crystal & space group & functional & result \\
\hline
Cs₄IrRhBr₁₀ & I4/mmm & PBEsol & volume of the unit cell 1148 Å³; number of atoms in the cell 32 \\
NaAu₂Al₂ & I4/mmm & r2SCAN & volume of the unit cell (Z = 2) 206.9 Å³ \\
YTaCl₈ & P2 & PET-OMat-S+D3(BJ) (machine-learned potential) & volume of the unit cell (10 atoms) 279.4 Å³ \\
La2ZnNiO6 & R-3 & r2SCAN & volume of the unit cell (hexagonal axes, 30 atoms) 345.0 Å³ \\
Fe₂Pd₈Pt & C2/m & EAM (force field) & volume of the unit cell (22 atoms) 311.7 Å³ \\
NaCu2O2 & Pnma & r2SCAN & volume of the unit cell (20 atoms) 236.6 Å³ \\
Mn₃AlC & Pm3̄m & PBE & volume of the unit cell 54.87 Å³; number of atoms in the cell 5 \\
Nb₂Al & Fmmm & PET-MAD-S 1.6 (machine-learned potential) & volume of the unit cell 207.4 Å³; number of formula units Z 4 \\
orthorhombic TiNiSi & Pnma & PBEsol & volume of the unit cell 153.6 Å³; number of formula units Z 4 \\
SrThAl4 & P6/mmm & r2SCAN & volume of the unit cell (6 atoms) 154.5 Å³ \\
WNi6Zn & P4/mmm & r2SCAN & volume of the unit cell (Z = 1) 90.16 Å³; volume per atom 11.27 Å³ \\
InGaAl₂N₃P & Ima2 & PBEsol & volume of the unit cell (Z = 4) 445.9 Å³ \\
CuAgIn₂Se₂Te₂ & P1 & BEEF-vdW & volume of the unit cell (Z = 1) 247.1 Å³ \\
AgGaGeSe₄ & I4̄ & SCAN+rVV10 & volume of the unit cell (14 atoms) 347.5 Å³ \\
calcium magnesium nitride & P3̄m1 & HSE06 & volume of the unit cell (Z = 1) 65.20 Å³; volume per atom 13.04 Å³ \\
Na₃AgU₂S₆ & C2/m & r2SCAN & volume of the unit cell (24 atoms) 544.6 Å³ \\
MgZn2O3 & P-3m1 & PET-OMat-S (machine-learned potential) & volume of the unit cell (6 atoms) 60.15 Å³ \\
ZrCoRh₂ & P4/mmm & r2SCAN & volume of the unit cell (Z = 1) 59.56 Å³ \\
CdZn₃SiO₆ & R3m & SevenNet-l3i5 (machine-learned potential) & volume of the unit cell (hexagonal axes) 389.2 Å³; number of atoms in the cell 33 \\
BaPdP & P6₃/mmc & PBEsol & volume of the unit cell 141.0 Å³; number of formula units Z 2 \\
FeAl₆ & Cmcm & r2SCAN & volume of the unit cell 410.5 Å³; number of formula units Z 4 \\
TaWMn₃Ge & P6₃mc & r2SCAN & volume of the unit cell (12 atoms) 162.0 Å³ \\
TiTa2VC4 & P4/mmm & MACE-MPA-0 (machine-learned potential) & volume of the unit cell (Z = 1) 83.28 Å³; volume per atom 10.41 Å³ \\
TiTa₂N₂ & R3̄m & r2SCAN & volume of the unit cell (hexagonal axes) 177.0 Å³; number of formula units Z 3 \\